DFT results

According to PET-OMAD-S (machine-learned potential), tetragonal Ag2CdSiSe4 (space group No. 121) has a unit cell volume (Z = 2) of 399.3 Å³.
At the PET-OMAD-S (machine-learned potential) level, tetragonal CsRbAgBiBr6 (space group No. 99) shows a unit cell volume (Z = 1) of 360.6 Å³.
According to r2SCAN+D3(BJ), monoclinic Sc2BiSbSe6 (space group No. 8) has a unit cell volume (20 atoms) of 517.3 Å³.
At the PET-OMAD-S (machine-learned potential) level, monoclinic Ti3PtSi4 (space group No. 6) shows a unit cell volume (8 atoms) of 115.4 Å³.
At the r2SCAN+D3(BJ) level, rhombohedral Y2PtTe (space group No. 166) shows a unit cell volume (hexagonal axes) of 319.5 Å³ and a number of atoms in the cell of 12.
At the PBEsol level, WCr2B3 (space group Amm2) shows a unit cell volume of 214.5 Å³ and a number of atoms in the cell of 24.
At the MACE-MPA-0 (machine-learned potential) level, B2 TiPt (space group No. 221) shows a unit cell volume (Z = 1) of 32.26 Å³.
According to optPBE-vdW, orthorhombic Ti3Zn2Cd (space group No. 65) (remark: doubtful) has a unit cell volume of 201.5 Å³, a number of formula units Z of 2 and a volume per atom of 16.80 Å³.
At the r2SCAN level, DyRhBi (space group Pnma) shows a unit cell volume of 267.8 Å³ and a number of formula units Z of 4.
At the PBEsol level, cubic MgZrIrCo (space group No. 216) shows a unit cell volume (16 atoms) of 243.6 Å³ and a volume per atom of 15.22 Å³.
According to HSE06, Au2ZnGeS3Te (space group Cm) has a unit cell volume of 379.5 Å³ and a number of formula units Z of 2.
According to r2SCANh, tetragonal Sr2MgBN3 (space group No. 123) has a unit cell volume (Z = 1) of 110.8 Å³.
According to r2SCAN, tetragonal Al11S16 (space group No. 115) has a unit cell volume (27 atoms) of 494.9 Å³.
At the PBEsol level, BaSrCl4 (space group P4/mmm) shows a unit cell volume (6 atoms) of 177.0 Å³.
At the LDA level, LaLuAl2O6 (space group Imm2) shows a unit cell volume (20 atoms) of 201.9 Å³.
At the MACE-MPA-0+D3(BJ) (machine-learned potential) level, Na2CaZrO4 (space group P-1) shows a unit cell volume of 312.2 Å³ and a number of formula units Z of 3.
According to r2SCAN+rVV10, tetragonal Sr2MgN2 (space group No. 87) has a unit cell volume (Z = 8) of 785.6 Å³.
At the r2SCAN level, ScRh6P4 (space group P-6) shows a unit cell volume of 154.0 Å³ and a number of formula units Z of 1.
According to MACE-MPA-0 (machine-learned potential), ZnCdAs4 (space group P2/m) has a unit cell volume of 130.5 Å³ and a number of formula units Z of 1.
According to r2SCAN, orthorhombic HfNbPt14 (space group No. 65) has a unit cell volume of 500.6 Å³ and a number of formula units Z of 2.
According to MACE-MPA-0 (machine-learned potential), BaSrScSbO6 (space group R3) has a unit cell volume (hexagonal axes, Z = 3) of 417.2 Å³ and a volume per atom of 13.91 Å³.
According to r2SCAN, tetragonal Ti2Nb3Mo4 (space group No. 139) has a unit cell volume (Z = 2) of 295.4 Å³ and a volume per atom of 16.41 Å³.
According to r2SCAN, rhombohedral Sr5Ga5Si3H2 (space group No. 160) has a unit cell volume (hexagonal axes, Z = 3) of 1030 Å³ and a volume per atom of 22.90 Å³.
At the r2SCAN+U level, orthorhombic K2Na2W3MoO12 (space group No. 38) shows a unit cell volume of 972.0 Å³, a number of formula units Z of 4 and a volume per atom of 12.15 Å³.
According to r2SCAN+U, α-Cu(IO3)2 has a unit cell volume of 264.4 Å³, a number of atoms in the cell of 18 and a volume per atom of 14.69 Å³.
According to r2SCAN, Ca3MoO6 (space group C2/m) has a unit cell volume of 260.4 Å³ and a number of formula units Z of 2.
According to LDA, bulk Janus 3R-MoSSe has a unit cell volume (hexagonal axes, 9 atoms) of 162.3 Å³.
According to HSE06, Sb4Te2S (space group R-3m) has a unit cell volume (hexagonal axes, 21 atoms) of 659.0 Å³.
According to HSE06, monoclinic Mg4SSe2Te (space group No. 12) has a unit cell volume of 338.0 Å³ and a number of formula units Z of 2.
According to PBEsol, tetragonal WP (space group No. 109) has a unit cell volume (Z = 4) of 114.5 Å³.
According to r2SCAN+rVV10, cubic Rb2LiGaBr6 (space group No. 225) has a unit cell volume of 1148 Å³ and a number of formula units Z of 4.
According to GFN1-xTB (tight binding), trigonal InGaP2 (space group No. 156) has a unit cell volume of 96.47 Å³ and a number of formula units Z of 1.